Cs2MgCdBr6 (Fm-3m) | r2SCAN meta-GGA | unit cell volume (40 atoms): 1304 Å³
monoclinic PdCdHgAl (Pm, monoclinic) | MACE-MPA-0 (machine-learned potential) | conventional cell volume: 157.4 Å³ | number of atoms in the cell: 8